formula, symmetry, method, result
W2AlB2, P4/mbm, DFT-r2SCAN, W 5d electron count per atom (filled states) 5.1; mean energy of the filled tungsten 5d states measured from the Fermi level -3.22 eV; Al 3p electron count per atom (filled states) 1.9; mean energy of the filled aluminum 3p states measured from the Fermi level -5.28 eV; B 2p electron count per atom (filled states) 2.6; mean energy of the filled boron 2p states measured from the Fermi level -4.91 eV
MnNi3Ga2, P4/mmm, DFT-r2SCAN, Ga 4p electron count per atom (filled states) 2.5; mean energy of the filled gallium 4p states measured from the Fermi level -4.61 eV
KCu4Cl7, Pmn21, r2SCAN+U+rVV10, K 3p electron count per atom (filled states) 6.0; mean energy of the filled potassium 3p states measured from the Fermi level -12.99 eV; Cu 3d electron count per atom (filled states) 9.6; mean energy of the filled copper 3d states measured from the Fermi level -2.71 eV; Cl 3p electron count per atom (filled states) 5.6; mean energy of the filled chlorine 3p states measured from the Fermi level -3.20 eV
Ca3Rh2Ge2, Pbcm, DFT-r2SCAN, Rh 4d electron count per atom (filled states) 8.7; mean energy of the filled rhodium 4d states measured from the Fermi level -2.20 eV; Ge 4s electron count per atom (filled states) 1.6; mean energy of the filled germanium 4s states measured from the Fermi level -8.61 eV; Ge 4p electron count per atom (filled states) 3.5; mean energy of the filled germanium 4p states measured from the Fermi level -2.40 eV
LaPtP, P-6m2, DFT-r2SCAN, P 3p electron count per atom (filled states) 3.7; mean energy of the filled phosphorus 3p states measured from the Fermi level -3.71 eV
Rb2NaPuOF5, I4mm, r2SCAN+U, Rb 4p electron count per atom (filled states) 5.9; barycentre of the filled part of the Rb 4p band referenced to the valence band edge Ev -10.08 eV; Pu 6d electron count per atom (filled states) 1.3; barycentre of the filled part of the Pu 6d band referenced to the valence band edge Ev -4.06 eV; Pu 5f electron count per atom (filled states) 4.8; barycentre of the filled part of the Pu 5f band referenced to the valence band edge Ev -0.95 eV
Y5Au4In, P4/mmm, DFT-r2SCAN, Y 4d electron count per atom (filled states) 2.1; mean energy of the filled yttrium 4d states measured from the Fermi level -2.53 eV; Au 5d electron count per atom (filled states) 9.6; mean energy of the filled gold 5d states measured from the Fermi level -5.04 eV; In 5s electron count per atom (filled states) 1.2; mean energy of the filled indium 5s states measured from the Fermi level -5.81 eV
ScZrCu, C2/m, DFT-r2SCAN, Sc 3d electron count per atom (filled states) 1.9; mean energy of the filled scandium 3d states measured from the Fermi level -1.27 eV; Zr 4d electron count per atom (filled states) 3.3; mean energy of the filled zirconium 4d states measured from the Fermi level -1.46 eV; Cu 3d electron count per atom (filled states) 9.7; mean energy of the filled copper 3d states measured from the Fermi level -3.32 eV
YTi3, P63/mmc, DFT-r2SCAN, Y 4d electron count per atom (filled states) 2.4; mean energy of the filled yttrium 4d states measured from the Fermi level -1.33 eV; Ti 3d electron count per atom (filled states) 2.9; mean energy of the filled titanium 3d states measured from the Fermi level -1.09 eV
Ni4PtZn5, P4/mmm, DFT-r2SCAN, Ni 3d electron count per atom (filled states) 9.1; mean energy of the filled nickel 3d states measured from the Fermi level -1.80 eV; Pt 5d electron count per atom (filled states) 9.3; mean energy of the filled platinum 5d states measured from the Fermi level -3.54 eV; Zn 3d electron count per atom (filled states) 10; mean energy of the filled zinc 3d states measured from the Fermi level -7.45 eV
Li4RaN2, I41/amd, DFT-r2SCAN, N 2p electron count per atom (filled states) 4.8; barycentre of the filled part of the N 2p band referenced to the valence band edge Ev -0.98 eV
BiMnGeO5, C2/c, r2SCAN+U, Bi 6s electron count per atom (filled states) 1.8; barycentre of the filled part of the Bi 6s band referenced to the valence band edge Ev -8.27 eV; Bi 6p electron count per atom (filled states) 1.2; barycentre of the filled part of the Bi 6p band referenced to the valence band edge Ev -3.89 eV; Mn 3d electron count per atom (filled states) 4.9; barycentre of the filled part of the Mn 3d band referenced to the valence band edge Ev -3.16 eV
CaInP, Pnma, r2SCAN+rVV10, In 5s electron count per atom (filled states) 1.5; barycentre of the filled part of the In 5s band referenced to the valence band edge Ev -5.28 eV; In 5p electron count per atom (filled states) 2.0; P 3p electron count per atom (filled states) 4.2; barycentre of the filled part of the P 3p band referenced to the valence band edge Ev -3.34 eV
Zr6PdGe2, P-62m, DFT-r2SCAN, Zr 4d electron count per atom (filled states) 3.0; mean energy of the filled zirconium 4d states measured from the Fermi level -1.52 eV; Pd 4d electron count per atom (filled states) 9.0; mean energy of the filled palladium 4d states measured from the Fermi level -4.27 eV; Ge 4s electron count per atom (filled states) 1.4; mean energy of the filled germanium 4s states measured from the Fermi level -8.66 eV
Cs2HgCd2Se4, C2/m, r2SCAN+rVV10, Se 4p electron count per atom (filled states) 5.1; barycentre of the filled part of the Se 4p band referenced to the valence band edge Ev -2.01 eV
Ca2ScRh5B2, P4/mbm, DFT-r2SCAN, Sc 3d electron count per atom (filled states) 1.7; mean energy of the filled scandium 3d states measured from the Fermi level -1.99 eV; Rh 4d electron count per atom (filled states) 8.4; mean energy of the filled rhodium 4d states measured from the Fermi level -2.56 eV; B 2p electron count per atom (filled states) 2.4; mean energy of the filled boron 2p states measured from the Fermi level -4.07 eV